- trigonal Mn2NiO8 (P-3): HISS largest spin moment on one atom 1.673 μB
- MnNbO3 (R-3c), spins ferromagnetic: HSE largest spin moment on one atom 4.515 μB
- monoclinic Mn2Se3 (P21/m): HSE largest spin moment on one atom 4.286 μB
- rhombohedral TlFeB2O6 (R-3): DSH (remark: not the ground state) largest spin moment on one atom 4.423 μB
- Cu2MnZrS4 (Fmm2): PBEsol+U largest spin moment on one atom 4.398 μB
- hexagonal V2MoTe6 (P-6m2): r²SCAN largest spin moment on one atom 1.229 μB
- zircon-type dysprosium vanadate: r2SCAN+SOC largest spin moment on one atom 4.806 μB, largest orbital moment on one atom, in size 0.468 μB; vs experimental value: ordered moment 9 μB (for Dy, 1.85 K)
- cubic Rb2CdNiF6 (Fm-3m): r2SCAN+rVV10 (remark: not the ground state) largest spin moment on one atom 1.755 μB
- (001)-oriented monoclinic VSiO3 surface (C2/c), d_slab = 5.0 Å: r2SCAN+D3(BJ)-ATM (remark: not the ground state) largest spin moment on one atom 2.007 μB
- rhombohedral CuAlF6 (R-3): HISS largest spin moment on one atom 1.427 μB
- beta-CeZnPO: HSE largest spin moment on one atom 0.936 μB
- VNbO4 (P-421m), (100) surface, 9.4 Å film: vdW-DF largest spin moment on one atom 1.811 μB